Simulation summary

| Crystal | Space group | Case | Functional | Remark | Result |
|---|---|---|---|---|---|
| Fr2KYBr6 | Fm-3m | - | SOGGA | - | theoretical widest gap in the density of states around E_F 4.112 eV; theoretical highest occupied to lowest unoccupied eigenvalue gap 4.112 eV |
| O0.6364Zr0.1818Al0.1818 glass | - | Ge substitutional on Al, arithmetic mean over sites | DFT (r2SCAN) | the same calculation in HSE06 failed its lab check; a learned potential made the glass | (+/0) CTL above the VBM 3.72 eV; (0/−) CTL above the VBM 2.40 eV; (+/−) CTL above the VBM 3.06 eV |